Simulation summary

According to rMS-RPBEl, gallium-site lead (site 2 of 2) in ordered Ga<sub>0.5</sub>Al<sub>0.5</sub>BN<sub>2</sub> [P3m1] (12.5% Pb-doped) has a net spin moment of the cell of 1 μB and a largest spin moment on one atom of 0.288 μB.
According to r2SCAN meta-GGA, a neutral fluorine-site vacancy in RbFeGaF<sub>6</sub> [P312] (27-atom host supercell) has a net spin moment of the cell of 13 μB and a largest spin moment on one atom of 3.758 μB.
At the DFT-LDA level, Rh substituting for Fe in FeGa3 [P42/mnm] (1 in 8) (remark: doubtful: the moment doesn't fit the electron count, so bands are partly filled on this k-mesh) shows a net spin moment of the cell of 0.794 μB and a largest spin moment on one atom of 0.287 μB.
According to GGA-PBEsol, C substituting for O (next to 1 Sn) in Ruddlesden-Popper Ba2SnO4 [I4/mmm] (25% C) has a net spin moment of the cell of 2 μB and a largest spin moment on one atom of 1.164 μB.
At the GGA-PBEsol level, sulfur-site arsenic (site 4 of 4) in weissbergite (TlSbS<sub>2</sub>) (1 out of 16) (remark: doubtful) shows a net spin moment of the cell of 0.143 μB and a largest spin moment on one atom of 0.034 μB.
According to r²SCAN+rVV10, neutral antisite molybdenum on the nickel sublattice in NiMoF<sub>6</sub> [R-3] (32-atom host supercell) has a net spin moment of the cell of 0.000 μB.
According to rev-vdW-DF2, titanium-site iridium in TiO<sub>2</sub>-II [Pbcn] (1 out of 8) has a net spin moment of the cell of 1 μB and a largest spin moment on one atom of 0.562 μB.
According to DFT-LDA, zirconium-site tantalum in Rb<sub>2</sub>ZrCl<sub>4</sub>Br<sub>2</sub> [I4/m] (1 out of 4) has a net spin moment of the cell of 1 μB and a largest spin moment on one atom of 0.627 μB.
At the GGA-PBEsol level, mercury-site bismuth in stannite Cu<sub>2</sub>HgSiTe<sub>4</sub> (1 out of 5) (remark: doubtful) shows a net spin moment of the cell of 0.249 μB and a largest spin moment on one atom of 0.052 μB.